DFT results

When LaCrPuO6 (space group P-31c) is calculated with r2SCAN, the m(Cr) is 2.20 μB, the m(Pu) is 2.37 μB and the m(O) is -0.07 μB.
We ran r²SCAN+rVV10 on hexagonal Bi3CuLa5 (space group No. 193) and found that its m(Cu) is 0.10 μB and its m(Bi) is -0.04 μB.
We ran r²SCAN+rVV10 on monoclinic NpBaCs2Se4 (space group No. 10) and found that its m(Np) is 3.08 μB.
When monoclinic NiLa4S7 (space group No. 12) is calculated with r2SCAN, the m(Ni) is 0.46 μB.
We ran r2SCAN on Cu3CrS4 (space group I-42m) and found that its m(Cr) is 1.87 μB and its m(S) is -0.11 μB.
When Zr3PtAl3Si2 (space group P-62m) is calculated with r2SCAN, the m(Zr) is 0.18 μB and the m(Pt) is 0.04 μB.
When rhombohedral CrGeSe3 (space group No. 148) is calculated with r²SCAN+rVV10, the m(Cr) is 2.97 μB and the m(Se) is -0.07 μB.
We ran r2SCAN on Co2SbTe3 (space group Pm) and found that its m(Sb) is -0.06 μB.
When tetragonal Rb2CuCl4·2H2O (space group No. 136) is calculated with r²SCAN+U, the m(Cu) is 0.70 μB.
We ran r2SCAN on rhombohedral UPa2O7 (space group No. 166) and found that its m(U) is 1.67 μB.
We ran r²SCAN+U on MgCrO3 (space group P-1) and found that its m(Cr) is 1.68 μB.
When monoclinic CrIn2TlBr6 (space group No. 14) is calculated with r²SCAN+U+rVV10, the m(Cr) is 2.93 μB.
We ran r2SCAN on orthorhombic RuCoCr2 (space group No. 47) and found that its m(Co) is 1.87 μB and its m(Ru) is 0.77 μB.
We ran r²SCAN+rVV10 on monoclinic U2AgRb3Se6 (space group No. 12) and found that its m(U) is 2.05 μB.
We ran r2SCAN on monoclinic LaCm2N3 (space group No. 12) and found that its m(La) is 0.06 μB.
When trigonal MoSrKCl6 (space group No. 163) is calculated with r²SCAN+U+rVV10, the m(Mo) is 2.17 μB.